Simulation summary

Q: What does HSE06 give for WZnMg2O6 (R3, No. 146)?
A: The calculated band gap is 4.56 eV.